First-principles data

| crystal | symmetry | system | functional | remark | result |
|---|---|---|---|---|---|
| La₂Ti₂SiO₉ | C2/m, monoclinic | Ti-on-Si antisite defect | r2SCAN with HSE06 band edges | - | no. of unpaired electrons for defect charge +4 2; no. of unpaired electrons for defect charge +1 1; no. of unpaired electrons for defect charge 0 0.00 |
| BaHf(BO₃)₂ | R-3c, rhombohedral | interstitial O | r2SCAN with HSE06 band edges | further charges may be stable | no. of unpaired electrons for defect charge +1 1; no. of unpaired electrons for defect charge 0 0.00; no. of unpaired electrons for defect charge -2 0.00 |
| NbS₄ | C2/c, monoclinic | N incorporated on the S sublattice, 8f site at (0.23, 0.31, 0.76) | r2SCAN+rVV10 with HSE06 band edges | - | no. of unpaired electrons for defect charge +1 0.00; no. of unpaired electrons for defect charge 0 1; no. of unpaired electrons for defect charge -1 0.00 |
| ordered CdGe₀.₅Si₀.₅P₂ | I-4, tetragonal | Ge vacancy | r2SCAN with HSE06 band edges | - | no. of unpaired electrons for defect charge -4 0.00 |
| stannite-type Cu₂CdSnTe₄ | - | Cu-on-Sn antisite defect | r2SCAN+rVV10 with HSE06 band edges | - | no. of unpaired electrons for defect charge 0 1; no. of unpaired electrons for defect charge -1 0.00; no. of unpaired electrons for defect charge -2 1 |
| Ti3GeO8 | C222 | Al on Ti's site, site 4k at 0.25 0.25 0.75 | r2SCAN with HSE06 band edges | - | no. of unpaired electrons for defect charge +2 1; no. of unpaired electrons for defect charge +1 0.00; no. of unpaired electrons for defect charge -1 0.00 |
| platinum(IV) fluoride (PtF₄) | Fdd2, orthorhombic | Li at an interstitial site | r2SCAN with HSE06 band edges | - | no. of unpaired electrons for defect charge +1 0.00; no. of unpaired electrons for defect charge 0 1 |
| CdIn₄P₄Se | R3m, rhombohedral | O incorporated on the P sublattice, site at 0 0 0.05, multiplicity 3, Wyckoff letter a | r2SCAN+rVV10 with HSE06 band edges | - | no. of unpaired electrons for defect charge +1 0.00; no. of unpaired electrons for defect charge 0 1 |
| ordered Sr₀.₂Ca₀.₈O | C2/m, monoclinic | Ca vacancy, Wyckoff site 4i, x = 0.4, y = 0, z = 0.6 | r2SCAN with HSE06 band edges | - | no. of unpaired electrons for defect charge -1 1; no. of unpaired electrons for defect charge -2 0.00 |
| SiS2 | P21/c | P on S's site, site 4e at 0.25 0.14 0.49 | r2SCAN+rVV10 with HSE06 band edges | - | no. of unpaired electrons for defect charge +1 0.00; no. of unpaired electrons for defect charge 0 1; no. of unpaired electrons for defect charge -1 0.00 |
| YAl₇N₈ | Cm, monoclinic | interstitial N | r2SCAN with HSE06 band edges | - | no. of unpaired electrons for defect charge +3 0.00; no. of unpaired electrons for defect charge +2 1; no. of unpaired electrons for defect charge +1 0.00; no. of unpaired electrons for defect charge 0 1; no. of unpaired electrons for defect charge -1 0.00; no. of unpaired electrons for defect charge -3 0.00 |
| MgInAlTe₄ | I-4, tetragonal | Sn incorporated on the In sublattice | r2SCAN+rVV10 with HSE06 band edges | - | no. of unpaired electrons for defect charge +1 0.00; no. of unpaired electrons for defect charge 0 1; no. of unpaired electrons for defect charge -1 0.00 |